Simulation summary

| Compound | Space group | Functional | Remark | Result |
|---|---|---|---|---|
| ErPtIn | P-62m | r2SCAN | 4f levels left out | energy above the hull (EAH) 0.0 meV/atom; density of states at the Fermi level 0.76 per eV per atom; unrenormalized Sommerfeld coefficient γ_0 5.34 mJ/(mol K²); D_calc 12.5 g/cm^3; E_form (SOC) -1.132 eV/atom |
| SrCaPd4 | F-43m | r2SCAN | - | energy above the hull (EAH) 9 meV/atom; cohesion energy 4.06 eV/atom; density of states at the Fermi level 0.44 per eV per atom; unrenormalized Sommerfeld coefficient γ_0 6.24 mJ/(mol K²); D_calc 7.85 g/cm^3 |
| rhombohedral ScV2Fe9 | R-3m, No. 166 | r2SCAN | - | energy above the hull (EAH) 100 meV/atom; cohesion energy 4.63 eV/atom; density of states at the Fermi level 0.57 per eV per atom; unrenormalized Sommerfeld coefficient γ_0 16.1 mJ/(mol K²); D_calc 6.76 g/cm^3 |
| tetragonal SrYGa2 | P4/mmm, No. 123 | r2SCAN | - | energy above the hull (EAH) 101 meV/atom; cohesion energy 3.43 eV/atom; density of states at the Fermi level 0.45 per eV per atom; unrenormalized Sommerfeld coefficient γ_0 4.28 mJ/(mol K²); D_calc 5.09 g/cm^3 |
| tetragonal PdPt2Al2 | P4/mbm, No. 127 | r2SCAN | - | energy above the hull (EAH) 68 meV/atom; cohesion energy 5.44 eV/atom; density of states at the Fermi level 0.26 per eV per atom; unrenormalized Sommerfeld coefficient γ_0 3.10 mJ/(mol K²); D_calc 12.21 g/cm^3; E_form (SOC) -0.895 eV/atom |
| hexagonal Ti2TaAlC2 | P6_3/mmc, No. 194 | r2SCAN | - | energy above the hull (EAH) 0.0 meV/atom; cohesion energy 6.86 eV/atom; density of states at the Fermi level 0.38 per eV per atom; unrenormalized Sommerfeld coefficient γ_0 5.40 mJ/(mol K²); D_calc 7.01 g/cm^3; E_form (SOC) -0.838 eV/atom |
| orthorhombic La2Cu2Si | Cmmm, No. 65 | r2SCAN | - | energy above the hull (EAH) 103 meV/atom; cohesion energy 4.44 eV/atom; density of states at the Fermi level 0.60 per eV per atom; unrenormalized Sommerfeld coefficient γ_0 7.05 mJ/(mol K²); D_calc 6.52 g/cm^3 |
| TlRuSbO6 | P312 | r2SCAN | - | energy above the hull (EAH) 49 meV/atom; cohesion energy 4.29 eV/atom; density of states at the Fermi level 0.17 per eV per atom; unrenormalized Sommerfeld coefficient γ_0 3.51 mJ/(mol K²); D_calc 7.65 g/cm^3; E_form (SOC) -1.161 eV/atom |
| rhombohedral Y6AsO12 | R-3, No. 148 | r2SCAN | - | energy above the hull (EAH) 69 meV/atom; cohesion energy 6.55 eV/atom; density of states at the Fermi level 0.46 per eV per atom; unrenormalized Sommerfeld coefficient γ_0 20.5 mJ/(mol K²); D_calc 5.34 g/cm^3 |
| orthorhombic CsNiUTe3 | Cmcm, No. 63 | r2SCAN+rVV10 | - | energy above the hull (EAH) 6 meV/atom; cohesion energy 4.11 eV/atom; density of states at the Fermi level 0.28 per eV per atom; unrenormalized Sommerfeld coefficient γ_0 3.96 mJ/(mol K²); D_calc 6.61 g/cm^3; E_form (SOC) -0.909 eV/atom |
| orthorhombic LaPd3In2 | Pnma, No. 62 | r2SCAN | - | energy above the hull (EAH) 0.0 meV/atom; cohesion energy 4.30 eV/atom; density of states at the Fermi level 0.40 per eV per atom; unrenormalized Sommerfeld coefficient γ_0 5.64 mJ/(mol K²); D_calc 9.45 g/cm^3 |
| orthorhombic Sc5MnPt6 | Immm, No. 71 | r2SCAN | - | energy above the hull (EAH) 28 meV/atom; cohesion energy 5.99 eV/atom; density of states at the Fermi level 0.49 per eV per atom; unrenormalized Sommerfeld coefficient γ_0 13.9 mJ/(mol K²); D_calc 11.61 g/cm^3; E_form (SOC) -1.173 eV/atom |
| Y2Pd3AuGe4 | P-4m2 | r2SCAN | - | energy above the hull (EAH) 45 meV/atom; cohesion energy 4.68 eV/atom; density of states at the Fermi level 0.37 per eV per atom; unrenormalized Sommerfeld coefficient γ_0 8.7 mJ/(mol K²); D_calc 8.76 g/cm^3; E_form (SOC) -0.737 eV/atom |
| triclinic Lu4B3C4 | P-1, No. 2 | r2SCAN | - | energy above the hull (EAH) 0.0 meV/atom; cohesion energy 6.68 eV/atom; density of states at the Fermi level 0.16 per eV per atom; unrenormalized Sommerfeld coefficient γ_0 4.2 mJ/(mol K²); D_calc 9.40 g/cm^3 |
| tetragonal Zr2NbGa | P4/mmm, No. 123 | r2SCAN | - | energy above the hull (EAH) 111 meV/atom; cohesion energy 5.45 eV/atom; density of states at the Fermi level 0.79 per eV per atom; unrenormalized Sommerfeld coefficient γ_0 7.48 mJ/(mol K²); D_calc 7.37 g/cm^3 |
| orthorhombic SrAg4Ga | Cmmm, No. 65 | r2SCAN | - | energy above the hull (EAH) 17 meV/atom; cohesion energy 2.91 eV/atom; density of states at the Fermi level 0.34 per eV per atom; unrenormalized Sommerfeld coefficient γ_0 4.86 mJ/(mol K²); D_calc 7.75 g/cm^3 |